Computed values

Compound; Symmetry; Case; Functional; Remark; Result
orthorhombic Ba3TaAs3O; Pnma; -; r2SCAN+rVV10 and r2SCAN; -; "electron Fröhlich parameter α_e 1.68; polaron binding energy for electrons 35 meV; electron polaron effective mass 0.97 m_0; Fröhlich electron-phonon coupling parameter for holes 2.05; polaronic binding energy of a hole 43 meV; m_pol (holes) 1.5 m_0"
orthorhombic Ca5LaAu6; Cmmm; -; r²SCAN; -; "L* value 79; colour parameter a* 9; b* coordinate in CIELAB colour space 32; CIE 1976 a,b chroma 33"
full-Heusler HfNi2Sn; Fm-3m; Hf-site Ti, 1 in 8; GGA-PBEsol; -; substitutional energy 0.25 eV
La4YSe5; I4/m; -; r2SCAN+rVV10; -; "modulus of rigidity (G) 34.6 GPa; Young's modulus E 90.4 GPa; Poisson coefficient 0.31; ρ 6.35 g cm⁻³; bulk modulus 77.8 GPa; universal anisotropy index A^U 3.9"
Zr4AuC3; P63/mmc; -; r²SCAN; -; "N_4d(E_F) of Zr in states/(eV·Zr atom) 0.53; N_5d(E_F) of Au in states/(eV·Au atom) 0.091; N_2p(E_F) of C in states/(eV·C atom) 0.11"
orthorhombic Cu3NbSe2S2; Cmm2; -; r²SCAN; -; highest LO frequency of the IR-active modes 432 1/cm
rhombohedral Sc2(SO4)3; R-3c; (0001)-oriented surface, outermost layer Sc, subsurface 3 O, from the bulk band edges; HSE; -; CBM depth below vacuum 2.18 eV
tetragonal CaLaRu2Sn2; P4mm; -; r²SCAN; -; "interband ε_2 at 3 eV 8.9; interband ε_2 at 5 eV 7.3"
monoclinic ZrO2; P21/c; Cl on O's site next to Ge on Zr's site; HSE; "Cl_O–Ge_Zr(+5) may not be converged; the host may rearrange around Cl_O–Ge_Zr(+5); shallow levels aren't counted"; highest stable charge state 5 e
hexagonal Cs4K2SbAs; P-6m2; -; r2SCAN+rVV10 shifted to the HSE06 gap; -; "index of refraction at 589 nm for light polarized perpendicular to the c-axis 1.66; refractive index for 589 nm light polarised parallel to the c-axis 3.26"
rhombohedral Zr5Si4; R-3m; +2.25% biaxial strain in the (0001) plane; GGA-PBEsol; -; volume 19.8 Å3/atom
tetragonal Ti3RuPd2; P4/mmm; 99Ru Mössbauer parameters; r²SCAN; -; "Ru isomer shift δ (vs. Ru metal) 0.11 mm/s; Ru quadrupole coupling constant 0.18 mm/s; electric field gradient V_zz at Ru 2.28 ×10²¹ V/m²; Ru quadrupolar asymmetry parameter η_Q 0.00"
rhombohedral CoMn2VO6; R3; -; GGA-PBEsol; doubtful; "ρ 5.618 g cm⁻³; average distance from each atom to its closest neighbor 1.883 angstrom; unit-cell parameter a 4.836 angstrom; c-axis length 13.82 angstrom; mean bond length between the V site and its 6 nearest neighbours 1.930 angstrom"
cubic LaCrO3; -; (110)-oriented surface, outermost layer a half-occupied layer of O, subsurface LaCrO; r2SCAN+U; -; calculated surface bandgap E_g 2.23 eV
tetragonal Cu2MgSiTe4; I-42m; -; r²SCAN; -; magnetization M 0.00 μB per atom
orthorhombic BaYFeO4; Pnma; -; HSE; -; "largest unsigned sphere-projected magnetic moment among iron sites 3.95 Bohr magnetons; largest unsigned sphere-projected magnetic moment among oxygen sites 0.12 Bohr magnetons"
cubic ErCu4Ag; F-43m; -; r²SCAN; -; "shortest Cu–Cu bond length 2.47 angstrom; NN Cu–Ag separation 2.92 angstrom; NN Er–Cu separation 2.92 angstrom"
trigonal Sc39N34; P-3m1; -; r²SCAN; -; NN Sc–N separation 2.15 angstrom
amorphous In50Sn28Al16Zn6 oxide; -; -; r2SCAN+rVV10; a learned potential made the glass; "Cahill-Watson-Pohl minimum thermal conductivity at T = 300 K 0.93 W/(m K); Cahill–Pohl κ_min in the high-temperature limit 1.0 W/(m K); longitudinal elastic wave speed 5.04 km/s; transverse sound velocity v_t 2.61 km/s"
tetragonal MnCuAl; P4/nmm; -; r²SCAN; -; "hyperbolic bandwidth 0.00 eV; avg. Im ε_inter for λ from 800 to 2500 nm 35"
hexagonal TaMoSe2S2; P-6m2; -; r2SCAN+rVV10; -; "hyperbolic bandwidth 0.16 eV; avg. Im ε_inter for λ from 800 to 2500 nm 1.6"
tetragonal La2Ir4InAs3; P-4m2; -; r²SCAN; -; "size of the In NMR quadrupolar coupling C_Q 292 MHz; frequency of the uppermost In NQR line 48.6 MHz"
cubic MgTiIrAl; F-43m; interstitial H atom; HSE; -; "(+/0) CTL above the VBM 1.17 eV; (+/0) CTL below the CBM 0.45 eV"
monoclinic CdCo4O8; C2/m; -; r2SCAN+U; -; "energy above the ground-state hull 63 meV atom⁻¹; ρ 5.39 g cm⁻³"